Calculated properties

Calculations on Rb2AgTaSe4 (Fddd) with r2SCAN+rVV10 yield a density of 5.08 g/cm³ and a cohesive energy of 4.08 eV/atom. Calculations on triclinic ordered Sn₀.₅Ge₀.₂₅Si₀.₂₅O₂ (P1, #1) with PBEsol yield a formation energy of -1.92 eV per atom. Calculations on rhombohedral C₂TaTi (R-3m, #166) with PBE yield a formation energy of -0.83 eV per atom. Calculations on w-boron nitride (+0.75% shear strain between [11-20] and [0001]) with PET-OMAD-S (machine-learned potential) yield an energy relative to the unstrained cell of 0.311 meV/atom and a shear stress of 2.308 GPa. Calculations on trigonal AlBeN₃W (P3m1, #156) with r²SCAN yield a holes' distance to the next band at their edge of 2.03 eV, an electrons' least distance to the next band, among the states near their edge of 2.62 eV and a holes' least distance to the next band, among the states near their edge of 1.93 eV. With HSE06, we obtain for tetragonal AgF₅K₂Pd (P4/mmm, #123) a calculated least direct gap of 1.99 eV. Calculations on trigonal ordered Ba₀.₅Sr₀.₅In₂P₂ (P-3m1, #164) with r²SCAN yield a density-of-states mass of the electrons of 1.19 mₑ, an electron mass in the lightest direction of 0.37 mₑ, an electron mass in the heaviest direction of 1.05 mₑ, an electrons' distance to the next band at their edge of 0.47 eV, a density-of-states mass of the holes of 0.25 mₑ and a hole mass in the lightest direction of 0.08 mₑ. Calculations on hexagonal B₂Hf₂In (P-6m2, #187) with r²SCAN yield a volume of 14.7 Å³ per atom. With r2SCAN+rVV10, we obtain for tetragonal NdO₄Pt₂ (P4₂/mmc, #131) a density of 10.40 g/cm³, an energy above competing phases of 83 meV/atom and a states at Fermi level of 0.34 per eV per atom. Calculations on tetragonal Al₂Nb (I4/mmm, #139) (at 3 GPa) with PBEsol yield a density of states within about 0.2 eV of the Fermi level of 0.705 states/eV per atom and a mean Fermi velocity of 4.544 10⁵ m/s. With r2SCAN+rVV10, we obtain for trigonal BaMg₂Sb₂ (P-3m1, #164) a density of 4.44 g/cm³, an energy above competing phases of -112 meV/atom and a cohesive energy of 3.25 eV/atom. In experiments on it, the density is 4.47 g/cm³ (Al2CaSi2 type, X-ray density). Calculations on alpha-HGaO2 (Pnma) (+1.5% uniaxial strain along [010], other dimensions held) with PBEsol yield a mean electron effective mass of 0.29 electron masses. Calculations on orthorhombic LiNSr (Pnma, #62) with optB86b-vdW yield a density of 3.66 g/cm³ and an energy above competing phases of -22 meV/atom. With r²SCAN, we obtain for β-Li3PO4 (Pmn21) a density of 2.51 g/cm³, an energy above competing phases of -151 meV/atom and a cohesive energy of 5.02 eV/atom. In experiments on it, the density is 2.46 g/cm³ (lithiophosphate, measured specific gravity). Calculations on monoclinic Cs₂Po₄Pt₃ (C2/m, #12) with r2SCAN+rVV10 yield a formation energy of -0.52 eV per atom. With DD-RSH-CAM with spin-orbit coupling, we obtain for tetragonal CdIn₂P₄Si (I-42m, #121) a calculated excess of the least direct gap over the band gap by DD-RSH-CAM of 0.00 eV. With r²SCAN, we obtain for UTaO5 (Pma2) a formation energy of -3.31 eV per atom. Calculations on a (1 1 0)-oriented surface of orthorhombic HfS₄Sn (Imma, #74) (7.8 Å film) with r²SCAN yield a surface energy of 0.46 J/m². Calculations on rhombohedral Cu₃Fe₂O₈ (R3m, #160) with r²SCAN yield a density of 5.24 g/cm³, an energy above competing phases of 87 meV/atom, a cohesive energy of 4.29 eV/atom and a states at Fermi level of 0.06 per eV per atom. With PBE, we obtain for tetragonal Li₅SbTe (P4/mmm, #123) a formation energy of -0.79 eV per atom. Calculations on AgAlTe2 (I-42d) with PBEsol yield a shear modulus (Hill average) of 17.59 GPa, a Young's modulus (Hill average) of 47.25 GPa, an elastic constant C11 of 66.19 GPa, an elastic constant C12 of 42.24 GPa and an elastic constant C13 of 42.94 GPa. With vdW-DF-cx, we obtain for NaTi2S4 (R3m) a density of 3.20 g/cm³, an energy above competing phases of 41 meV/atom and a states at Fermi level of 0.50 per eV per atom. Calculations on cubic CoSSe (P2₁3, #198) with PBEsol+DMFT at 600 K with a fixed double counting yield a magnetic ions' share of the states at the poorer edge of the gap by DMFT, taken as 0 if there is no gap or a wide band sets it of 0.0 % and a mean lasting moment of the Co atoms by DMFT of 0.8 μB. With r²SCAN, we obtain for monoclinic H₄IrMg₂ (C2/m, #12) a logarithmic mean energy of the phonons that couple in r2SCAN of 26.6 meV, a London penetration depth without defects in r2SCAN of 63 nm, a coherence length without defects in r2SCAN of 151 nm, a spread of the superconducting gap over the Fermi surface in r2SCAN of 88 % and a product of λ and the phonons' mean square energy in r2SCAN of 1284 meV².